Simulation summary

Task: estimate the r²SCAN result for HfTiMnNi (space group P4mm, no. 99).
Answer: conventional cell volume 57.57 Å³ and number of atoms in the cell 4

Q: What does r²SCAN give for UCrC<sub>2</sub> (space group Pnma, no. 62)?
A: The conventional cell volume is 187.5 Å³ and the number of formula units Z is 4.

Q: What does PBEsol give for Na<sub>3</sub>Ag<sub>2</sub> (space group P4/mmm, no. 123)?
A: The volume of the unit cell (10 atoms) is 240.2 Å³.

Task: estimate the PBEsol result for Co2NiIrAl4 (space group Pmm2).
Answer: unit cell volume 96.11 Å³, number of formula units Z 1 and volume per atom 12.01 Å³

Q: What does r2SCAN+rVV10 give for Se<sub>4</sub>Br<sub>2</sub> (space group C2, no. 5)?
A: The unit cell volume is 348.1 Å³ and the number of formula units Z is 2.

Q: What does PBEsol give for Al4GeSiO10 (space group Amm2)?
A: The unit cell volume is 307.8 Å³ and the number of formula units Z is 2.

Q: What does PBEsol give for rock-salt hafnium mononitride (space group Fm-3m, no. 225)?
A: The cell volume is 90.52 Å³ and the number of atoms in the cell is 8.

Q: What does r²SCAN give for LuHfBi (space group I4/mmm, no. 139)?
A: The unit cell volume is 301.4 Å³ and the number of atoms in the cell is 12.

Task: estimate the optB88-vdW result for TiMoGe<sub>2</sub>Si<sub>2</sub> (space group F222, no. 22).
Answer: volume of the conventional unit cell (24 atoms) 365.7 Å³

Task: estimate the GFN1-xTB (tight binding) result for InAlP<sub>2</sub> (space group Ima2, no. 46).
Answer: conventional cell volume 760.6 Å³, number of formula units Z 8 and volume per atom 23.77 Å³

Task: estimate the PBE+D3(BJ) result for Ti<sub>3</sub>S<sub>2</sub>Se<sub>4</sub> (space group P-3m1, no. 164).
Answer: unit-cell volume 177.1 Å³ and number of atoms in the cell 9

Q: What does PBEsol give for Al<sub>2</sub>AsSb (space group P3m1, no. 156)?
A: The unit cell volume is 103.6 Å³ and the number of atoms in the cell is 4.

Q: What does EAM (force field) give for Ag<sub>2</sub>PdPt<sub>5</sub> (space group Amm2, no. 38)?
A: The volume of the conventional unit cell is 242.8 Å³ and the number of atoms in the cell is 16.

Q: What does r²SCAN give for PbYbCuSe<sub>3</sub> (space group Cmcm, no. 63)?
A: The unit cell volume (Z = 4) is 579.4 Å³.

Q: What does LDA give for Ta<sub>3</sub>Sb<sub>2</sub> (space group R-3m, no. 166)?
A: The volume of the unit cell (hexagonal axes, Z = 6) is 613.2 Å³ and the volume per atom is 20.44 Å³.

Q: What does OFR2 give for TaNbMo<sub>2</sub> (space group Pm, no. 6)?
A: The cell volume V (4 atoms) is 65.78 Å³ and the volume per atom is 16.45 Å³.